Q: What does r²SCAN give for Sr₃Zn₃Bi (space group No. 176)?
A: The plasma frequency is 3.05 eV, the rms Fermi velocity is 5.39 ×10⁵ m/s, the resistivity times mean free path is 30.4 ×10⁻¹⁶ Ω m², the lowest plasma frequency is 0.68 eV, the highest plasma frequency is 5.20 eV and the resistivity times mean free path along best axis is 10.5 ×10⁻¹⁶ Ω m².

Task: estimate the r²SCAN result for Fe₂NiGe₂ (space group No. 51).
Answer: plasma frequency 2.45 eV, rms Fermi velocity 2.03 ×10⁵ m/s, resistivity times mean free path 18.3 ×10⁻¹⁶ Ω m², lowest plasma frequency 2.22 eV, highest plasma frequency 2.56 eV and resistivity times mean free path along best axis 15.6 ×10⁻¹⁶ Ω m²

Task: estimate the r²SCAN result for Sc₄Pt₅Ag (space group No. 123).
Answer: plasma frequency 5.33 eV, rms Fermi velocity 7.24 ×10⁵ m/s, resistivity times mean free path 12.9 ×10⁻¹⁶ Ω m², lowest plasma frequency 3.29 eV, highest plasma frequency 6.09 eV and resistivity times mean free path along best axis 9.91 ×10⁻¹⁶ Ω m²

Q: What does r²SCAN give for Sc₄PbC₂Bi (space group No. 187)?
A: The plasma frequency is 4.40 eV, the rms Fermi velocity is 5.60 ×10⁵ m/s, the resistivity times mean free path is 18.7 ×10⁻¹⁶ Ω m², the lowest plasma frequency is 0.88 eV, the highest plasma frequency is 5.35 eV and the resistivity times mean free path along best axis is 12.9 ×10⁻¹⁶ Ω m².